{"formula": "KCa2La2BiFe2TiO12", "sg": "P-1", "xc": "DFT-r2SCAN", "remark": "the magnetic order is undecided", "magnetic moment per formula unit [μB]": 5.00}
{"formula": "RbK(BrO3)2", "sg": "R3m", "xc": "DFT-r2SCAN", "net magnetic moment [μB/formula unit]": 0.00}